Calculated properties

1. AuZn7Ge8As12P4 (space group #1): r²SCAN ΔEf -0.20 eV atom⁻¹
2. Rb2BaMo2O8 (space group #166): r²SCAN ΔEf -2.51 eV atom⁻¹
3. V3Nb7 (space group C2/m): SevenNet-l3i5 (machine-learned potential) ΔEf 0.05 eV atom⁻¹
4. CaAl2S4 (calcium thioaluminate) (space group #97): r²SCAN ΔEf -1.62 eV atom⁻¹